Crystal & Space group & Functional & Result \\
\hline
hexagonal MgHf2Cu6 & P6/mmm & r2SCAN & energy above hull 103 meV/atom; cohesive energy 4.26 eV/atom; states at Fermi level 0.57 per eV per atom; unenhanced Sommerfeld coefficient 12.06 mJ/(mol K²); density 9.54 g/cm³; formation energy with spin-orbit coupling -0.060 eV/atom \\
trigonal VMoP2 & P-3m1 & r2SCAN & energy above hull 25 meV/atom; cohesive energy 5.06 eV/atom; states at Fermi level 0.45 per eV per atom; unenhanced Sommerfeld coefficient 4.24 mJ/(mol K²); density 6.28 g/cm³ \\
rhombohedral Fe6Pd12N & R-3m & r2SCAN & energy above hull 47 meV/atom; cohesive energy 4.43 eV/atom; states at Fermi level 0.55 per eV per atom; unenhanced Sommerfeld coefficient 24.5 mJ/(mol K²); density 10.33 g/cm³ \\
orthorhombic La3Si4 & Immm & r2SCAN & energy above hull 0.0 meV/atom; cohesive energy 5.13 eV/atom; states at Fermi level 0.53 per eV per atom; unenhanced Sommerfeld coefficient 8.82 mJ/(mol K²); density 5.23 g/cm³ \\
MgPd3Sn3 & R-3 & r2SCAN & energy above hull 45 meV/atom; cohesive energy 3.89 eV/atom; states at Fermi level 0.25 per eV per atom; unenhanced Sommerfeld coefficient 4.20 mJ/(mol K²); density 8.05 g/cm³; formation energy with spin-orbit coupling -0.489 eV/atom \\
MgCuAu14 & P4/mmm & r2SCAN & energy above hull 10 meV/atom; cohesive energy 3.45 eV/atom; states at Fermi level 0.27 per eV per atom; unenhanced Sommerfeld coefficient 10.1 mJ/(mol K²); density 17.25 g/cm³; formation energy with spin-orbit coupling -0.107 eV/atom \\
tetragonal La2Ag4ZnGa3 & P-4m2 & r2SCAN & energy above hull 69 meV/atom; cohesive energy 3.32 eV/atom; states at Fermi level 0.64 per eV per atom; unenhanced Sommerfeld coefficient 15.1 mJ/(mol K²); density 7.74 g/cm³ \\
Cs2NaCrAs2 & Ibam & r2SCAN+rVV10 & energy above hull 0.0 meV/atom; cohesive energy 2.63 eV/atom; states at Fermi level 0.27 per eV per atom; unenhanced Sommerfeld coefficient 3.78 mJ/(mol K²); density 4.46 g/cm³ \\